First-principles data

intermetallic Re₃Ga (Fm-3m) by HSE => ν_VRH 0.374, speed of sound (longitudinal, polycrystalline) 4.994 km/s, polycrystalline transverse sound velocity 2.242 km/s, θD^el 309.4 K
titanium nickel silicide (Ti₆Ni₁₆Si₇) (Fm-3m) by r²SCAN => elongation of the equilibrium morphology 1, equilibrium morphology flatness 1, percentage of total facet area from the dominant form in the equilibrium morphology 54 %, ⟨γ⟩_Wulff 2.438 J/m2, formation energy ΔEf for a 5 nm crystallite -0.501 eV atom⁻¹, Wadell sphericity of the Wulff polyhedron 0.97